{"formula": "AlSeSn", "sg": "R-3m, no. 166", "xc": "r2SCAN with spin–orbit coupling", "remark": "The undoped crystal's own electrons and holes change the coefficient by 10 μV/K or more up to 10²⁰ per cm³ at 300 K, up to 10²⁰ at 600 K and up to 10²¹ at 900 K, and the second set's often at heavier doping and lower temperature too. Those values, of which some even have their sign reversed, hang on the overlap, and on giving electrons and holes the same relaxation time. r2SCAN can close a real gap. HSE06 gives these bands no gap", "intrinsic thermopower at 600 K [μV K⁻¹]": -21, "intrinsic thermopower at 900 K [μV K⁻¹]": -36}
{"formula": "As2CaSrZn", "sg": "Cmc21, no. 36", "xc": "r2SCAN with spin–orbit coupling", "remark": "The undoped crystal's own electrons and holes change the coefficient by 10 μV/K or more up to 10¹⁸ per cm³ at 900 K, and the second set's often at heavier doping and lower temperature too. Those values hang on the gap, and on giving electrons and holes the same relaxation time. r2SCAN usually makes a gap too narrow. HSE06 gives these bands a gap of 1.24 eV", "intrinsic thermopower at 600 K [μV K⁻¹]": -218, "intrinsic thermopower at 900 K [μV K⁻¹]": -174}
{"formula": "BaMgP2Sr", "sg": "Cmc21, no. 36", "xc": "HSE06 with spin–orbit coupling", "intrinsic thermopower at 900 K [μV K⁻¹]": -395}
{"formula": "Bi2S2Te", "sg": "R3m, no. 160", "xc": "HSE06 with spin–orbit coupling", "intrinsic thermopower at 300 K [μV K⁻¹]": -223, "intrinsic thermopower at 600 K [μV K⁻¹]": -132, "intrinsic thermopower at 900 K [μV K⁻¹]": -94}
{"formula": "AuInSe2", "sg": "I-42m, no. 121", "xc": "r2SCAN with spin–orbit coupling", "Seebeck coefficient along a at zero doping and T = 900 K [μV K⁻¹]": -803, "intrinsic Scc(900 K) [μV K⁻¹]": -52}
{"formula": "half-Heusler AuErSn", "xc": "DFT-HSE06", "intrinsic thermopower at 300 K [μV K⁻¹]": 10, "intrinsic thermopower at 600 K [μV K⁻¹]": 1, "intrinsic thermopower at 900 K [μV K⁻¹]": 0}
{"formula": "YAuTe2", "sg": "Amm2", "xc": "HSE06 with spin–orbit coupling", "intrinsic thermopower at 300 K [μV K⁻¹]": -1, "intrinsic thermopower at 600 K [μV K⁻¹]": -2, "intrinsic thermopower at 900 K [μV K⁻¹]": -3}
{"formula": "OTeZr", "sg": "P4/nmm, no. 129", "xc": "r2SCAN with spin–orbit coupling", "remark": "The undoped crystal's own electrons and holes change the coefficient by 10 μV/K or more up to 10¹⁸ per cm³ at 600 K and up to 10¹⁹ at 900 K, and the second set's often at heavier doping and lower temperature too. Those values hang on the gap, and on giving electrons and holes the same relaxation time. r2SCAN usually makes a gap too narrow. HSE06 gives these bands a gap of 1.04 eV", "Seebeck coefficient along a at zero doping and T = 600 K [μV K⁻¹]": 273, "Seebeck coefficient along a at zero doping and T = 900 K [μV K⁻¹]": 223, "intrinsic Scc(600 K) [μV K⁻¹]": 146, "intrinsic Scc(900 K) [μV K⁻¹]": 152}
{"formula": "AgCd2GaSe4", "sg": "I-42m", "xc": "r2SCAN with spin–orbit coupling", "remark": "The undoped crystal's own electrons and holes change the coefficient by 10 μV/K or more up to 10¹⁸ per cm³ at 900 K, and the second set's often at heavier doping and lower temperature too. Those values hang on the gap, and on giving electrons and holes the same relaxation time. r2SCAN usually makes a gap too narrow. HSE06 gives these bands a gap of 1.39 eV", "intrinsic thermopower at 600 K [μV K⁻¹]": -572, "intrinsic thermopower at 900 K [μV K⁻¹]": -396}
{"formula": "AgAsO3", "sg": "R-3, no. 148", "xc": "r2SCAN with spin–orbit coupling", "remark": "The undoped crystal's own electrons and holes change the coefficient by 10 μV/K or more up to 10¹⁹ per cm³ at 900 K, and the second set's often at heavier doping and lower temperature too. Those values hang on the gap, and on giving electrons and holes the same relaxation time. r2SCAN usually makes a gap too narrow. HSE06 gives these bands a gap of 2.17 eV", "intrinsic thermopower at 600 K [μV K⁻¹]": -580, "intrinsic thermopower at 900 K [μV K⁻¹]": -398}
{"formula": "Sb2SnZn", "sg": "I-42d, no. 122", "xc": "r2SCAN with spin–orbit coupling", "remark": "The undoped crystal's own electrons and holes change the coefficient by 10 μV/K or more up to 10¹⁸ per cm³ at 300 K, up to 10¹⁹ at 600 K and up to 10²⁰ at 900 K, and the second set's often at heavier doping and lower temperature too. Those values, of which some even have their sign reversed, hang on the gap, and on giving electrons and holes the same relaxation time. r2SCAN usually makes a gap too narrow", "Seebeck coefficient along a at zero doping and T = 300 K [μV K⁻¹]": -114, "Seebeck coefficient along a at zero doping and T = 600 K [μV K⁻¹]": -126, "Seebeck coefficient along a at zero doping and T = 900 K [μV K⁻¹]": -114, "intrinsic Scc(300 K) [μV K⁻¹]": -106, "intrinsic Scc(600 K) [μV K⁻¹]": -110, "intrinsic Scc(900 K) [μV K⁻¹]": -95}
{"formula": "Cu2MgSe2", "sg": "R-3m, no. 166", "xc": "r2SCAN with spin–orbit coupling", "remark": "The undoped crystal's own electrons and holes change the coefficient by 10 μV/K or more up to 10¹⁸ per cm³ at 600 K and up to 10¹⁹ at 900 K, and the second set's often at heavier doping and lower temperature too. Those values, of which some even have their sign reversed, hang on the gap, and on giving electrons and holes the same relaxation time. r2SCAN usually makes a gap too narrow. HSE06 gives these bands a gap of 1.27 eV", "Seebeck coefficient along a at zero doping and T = 600 K [μV K⁻¹]": -459, "Seebeck coefficient along a at zero doping and T = 900 K [μV K⁻¹]": -292, "intrinsic Scc(600 K) [μV K⁻¹]": -382, "intrinsic Scc(900 K) [μV K⁻¹]": -236}
{"formula": "CaMg2Sb2", "sg": "P-3m1, no. 164", "xc": "HSE06 with spin–orbit coupling", "intrinsic thermopower at 600 K [μV K⁻¹]": -165, "intrinsic thermopower at 900 K [μV K⁻¹]": -166}
{"formula": "Bi2Ca2Mg", "sg": "Cmc21, no. 36", "xc": "HSE06 with spin–orbit coupling", "Seebeck coefficient along a at zero doping and T = 300 K [μV K⁻¹]": -398, "Seebeck coefficient along a at zero doping and T = 600 K [μV K⁻¹]": -270, "Seebeck coefficient along a at zero doping and T = 900 K [μV K⁻¹]": -217, "Seebeck coefficient along b at zero doping and T = 600 K [μV K⁻¹]": 158, "Seebeck coefficient along b at zero doping and T = 900 K [μV K⁻¹]": 118}
{"formula": "AuBiOS", "sg": "C2/m, no. 12", "xc": "r2SCAN with spin–orbit coupling", "remark": "The undoped crystal's own electrons and holes change the coefficient by 10 μV/K or more up to 10²⁰ per cm³ at 300 K, up to 10²⁰ at 600 K and up to 10²⁰ at 900 K, and the second set's often at heavier doping and lower temperature too. Those values hang on the overlap, and on giving electrons and holes the same relaxation time. r2SCAN can close a real gap. HSE06 gives these bands a gap of 0.03 eV", "thermopower S (undoped, best-conducting direction, 300 K) [μV K⁻¹]": 99, "thermopower S (undoped, best-conducting direction, 600 K) [μV K⁻¹]": 125, "thermopower S (undoped, best-conducting direction, 900 K) [μV K⁻¹]": 130, "intrinsic Seebeck coefficient along the second most conductive axis at 300 K [μV K⁻¹]": -37, "intrinsic Seebeck coefficient along the second most conductive axis at 600 K [μV K⁻¹]": -61, "intrinsic Seebeck coefficient along the second most conductive axis at 900 K [μV K⁻¹]": -76}
{"formula": "Ag2BiO3", "sg": "Pnn2, no. 34", "xc": "r2SCAN with spin–orbit coupling", "remark": "The undoped crystal's own electrons and holes change the coefficient by 10 μV/K or more up to 10¹⁹ per cm³ at 900 K, and the second set's often at heavier doping and lower temperature too. Those values hang on the gap, and on giving electrons and holes the same relaxation time. r2SCAN usually makes a gap too narrow. HSE06 gives these bands a gap of 1.50 eV", "Seebeck coefficient along a at zero doping and T = 600 K [μV K⁻¹]": 239, "Seebeck coefficient along a at zero doping and T = 900 K [μV K⁻¹]": 169, "Seebeck coefficient along b at zero doping and T = 600 K [μV K⁻¹]": 301, "Seebeck coefficient along b at zero doping and T = 900 K [μV K⁻¹]": 254, "intrinsic Scc(600 K) [μV K⁻¹]": 450, "intrinsic Scc(900 K) [μV K⁻¹]": 276}
{"formula": "AlGeSm", "sg": "I41md, no. 109", "xc": "r2SCAN with spin–orbit coupling", "remark": "The undoped crystal's own electrons and holes change the coefficient by 10 μV/K or more up to 10²⁰ per cm³ at 300 K, up to 10²⁰ at 600 K and up to 10²¹ at 900 K, and the second set's often at heavier doping and lower temperature too. Those values, of which some even have their sign reversed, hang on the overlap, and on giving electrons and holes the same relaxation time. r2SCAN can close a real gap. In the DFT code and without spin-orbit coupling, HSE06 gives these bands no gap", "Seebeck coefficient along a at zero doping and T = 300 K [μV K⁻¹]": -2, "Seebeck coefficient along a at zero doping and T = 600 K [μV K⁻¹]": 1, "Seebeck coefficient along a at zero doping and T = 900 K [μV K⁻¹]": 1, "intrinsic Scc(300 K) [μV K⁻¹]": -7, "intrinsic Scc(600 K) [μV K⁻¹]": 13, "intrinsic Scc(900 K) [μV K⁻¹]": 10}
{"formula": "As3PRu2", "sg": "Pm, no. 6", "xc": "r2SCAN with spin–orbit coupling", "remark": "The undoped crystal's own electrons and holes change the coefficient by 10 μV/K or more up to 10¹⁸ per cm³ at 600 K and up to 10²⁰ at 900 K, and the second set's often at heavier doping and lower temperature too. Those values hang on the gap, and on giving electrons and holes the same relaxation time. r2SCAN usually makes a gap too narrow. HSE06 gives these bands a gap of 0.84 eV", "S (undoped, third-best conducting axis, 300 K) [μV K⁻¹]": 234, "S (undoped, third-best conducting axis, 600 K) [μV K⁻¹]": 144, "S (undoped, third-best conducting axis, 900 K) [μV K⁻¹]": 120}
{"formula": "AsCuSSi", "sg": "R3m, no. 160", "xc": "r2SCAN with spin–orbit coupling", "remark": "The undoped crystal's own electrons and holes change the coefficient by 10 μV/K or more up to 10¹⁹ per cm³ at 600 K and up to 10²⁰ at 900 K, and the second set's often at heavier doping and lower temperature too. Those values, of which some even have their sign reversed, hang on the gap, and on giving electrons and holes the same relaxation time. r2SCAN usually makes a gap too narrow. HSE06 gives these bands a gap of 0.99 eV", "Seebeck coefficient along a at zero doping and T = 300 K [μV K⁻¹]": -294, "Seebeck coefficient along a at zero doping and T = 600 K [μV K⁻¹]": -197, "Seebeck coefficient along a at zero doping and T = 900 K [μV K⁻¹]": -178, "intrinsic Scc(300 K) [μV K⁻¹]": -382, "intrinsic Scc(600 K) [μV K⁻¹]": -192, "intrinsic Scc(900 K) [μV K⁻¹]": -122}
{"formula": "Ag2BaSe4Si", "sg": "I-42m, no. 121", "xc": "HSE06 with spin–orbit coupling", "intrinsic thermopower at 600 K [μV K⁻¹]": -412, "intrinsic thermopower at 900 K [μV K⁻¹]": -287}
{"formula": "Ba2Se3Te", "sg": "Immm, no. 71", "xc": "HSE06 with spin–orbit coupling", "intrinsic Scc(300 K) [μV K⁻¹]": 11, "intrinsic Scc(600 K) [μV K⁻¹]": 23, "intrinsic Scc(900 K) [μV K⁻¹]": 33}
{"formula": "Ba2SnSbAs", "sg": "P21/m", "xc": "HSE06 with spin–orbit coupling", "intrinsic thermopower at 300 K [μV K⁻¹]": -284, "intrinsic thermopower at 600 K [μV K⁻¹]": -182, "intrinsic thermopower at 900 K [μV K⁻¹]": -152}
{"formula": "AsBa2MgP", "sg": "Cmc21, no. 36", "xc": "HSE06 with spin–orbit coupling", "Seebeck coefficient along a at zero doping and T = 900 K [μV K⁻¹]": -300, "Seebeck coefficient along b at zero doping and T = 900 K [μV K⁻¹]": -274, "intrinsic Scc(900 K) [μV K⁻¹]": -318}
{"formula": "Ba2Bi2O2Se3", "sg": "C2/m, no. 12", "xc": "r2SCAN with spin–orbit coupling", "remark": "The undoped crystal's own electrons and holes change the coefficient by 10 μV/K or more up to 10¹⁸ per cm³ at 900 K, and the second set's often at heavier doping and lower temperature too. Those values hang on the gap, and on giving electrons and holes the same relaxation time. r2SCAN usually makes a gap too narrow. HSE06 gives these bands a gap of 1.42 eV", "thermopower S (undoped, best-conducting direction, 600 K) [μV K⁻¹]": -505, "thermopower S (undoped, best-conducting direction, 900 K) [μV K⁻¹]": -352, "intrinsic Seebeck coefficient along the second most conductive axis at 600 K [μV K⁻¹]": 1060, "intrinsic Seebeck coefficient along the second most conductive axis at 900 K [μV K⁻¹]": 790, "S (undoped, third-best conducting axis, 600 K) [μV K⁻¹]": 934, "S (undoped, third-best conducting axis, 900 K) [μV K⁻¹]": 714}
{"formula": "AlSb3Sr3", "sg": "Cmce, no. 64", "xc": "HSE06 with spin–orbit coupling", "intrinsic thermopower at 600 K [μV K⁻¹]": -52, "intrinsic thermopower at 900 K [μV K⁻¹]": -37}
{"formula": "B20 RuGe", "sg": "P213", "xc": "r2SCAN with spin–orbit coupling", "remark": "The undoped crystal's own electrons and holes change the coefficient by 10 μV/K or more up to 10²⁰ per cm³ at 300 K, up to 10²¹ at 600 K and up to 10²¹ at 900 K, and the second set's often at heavier doping and lower temperature too. Those values, of which some even have their sign reversed, hang on the gap, and on giving electrons and holes the same relaxation time. HSE06 gives these bands a gap of 0.52 eV", "intrinsic thermopower at 300 K [μV K⁻¹]": -60, "intrinsic thermopower at 600 K [μV K⁻¹]": -33, "intrinsic thermopower at 900 K [μV K⁻¹]": -12}
{"formula": "CuLaP2Zn", "sg": "P3m1, no. 156", "xc": "r2SCAN with spin–orbit coupling", "remark": "The undoped crystal's own electrons and holes change the coefficient by 10 μV/K or more up to 10¹⁸ per cm³ at 300 K, up to 10¹⁹ at 600 K and up to 10²⁰ at 900 K, and the second set's often at heavier doping and lower temperature too. Those values, of which some even have their sign reversed, hang on the gap, and on giving electrons and holes the same relaxation time. r2SCAN usually makes a gap too narrow. HSE06 gives these bands a gap of 0.48 eV", "Seebeck coefficient along a at zero doping and T = 300 K [μV K⁻¹]": 59, "Seebeck coefficient along a at zero doping and T = 600 K [μV K⁻¹]": 19, "Seebeck coefficient along a at zero doping and T = 900 K [μV K⁻¹]": 3, "intrinsic Scc(300 K) [μV K⁻¹]": -294, "intrinsic Scc(600 K) [μV K⁻¹]": -170, "intrinsic Scc(900 K) [μV K⁻¹]": -111}
{"formula": "BeCdGe2P4", "sg": "I-4, no. 82", "xc": "HSE06 with spin–orbit coupling", "intrinsic thermopower at 900 K [μV K⁻¹]": -47}
{"formula": "As2Cs2Pd", "sg": "Cmcm, no. 63", "xc": "r2SCAN with spin–orbit coupling", "remark": "The undoped crystal's own electrons and holes change the coefficient by 10 μV/K or more up to 10¹⁹ per cm³ at 900 K, and the second set's often at heavier doping and lower temperature too. Those values hang on the gap, and on giving electrons and holes the same relaxation time. r2SCAN usually makes a gap too narrow. HSE06 gives these bands a gap of 1.40 eV", "intrinsic thermopower at 600 K [μV K⁻¹]": -237, "intrinsic thermopower at 900 K [μV K⁻¹]": -200}
{"formula": "SSe", "sg": "C2, no. 5", "xc": "r2SCAN with spin–orbit coupling", "intrinsic thermopower at 900 K [μV K⁻¹]": -276}
{"formula": "HgSe4SiTl2", "sg": "I-42m, no. 121", "xc": "r2SCAN with spin–orbit coupling", "remark": "The undoped crystal's own electrons and holes change the coefficient by 10 μV/K or more up to 10¹⁸ per cm³ at 900 K, and the second set's often at heavier doping and lower temperature too. Those values hang on the gap, and on giving electrons and holes the same relaxation time. r2SCAN usually makes a gap too narrow. HSE06 gives these bands a gap of 1.10 eV", "Seebeck coefficient along a at zero doping and T = 600 K [μV K⁻¹]": 134, "Seebeck coefficient along a at zero doping and T = 900 K [μV K⁻¹]": 13, "intrinsic Scc(600 K) [μV K⁻¹]": -736, "intrinsic Scc(900 K) [μV K⁻¹]": -505}
{"formula": "GaHf2Pt2Sb", "sg": "I-42d, no. 122", "xc": "HSE06 with spin–orbit coupling", "Seebeck coefficient along a at zero doping and T = 900 K [μV K⁻¹]": -53, "intrinsic Scc(600 K) [μV K⁻¹]": 59}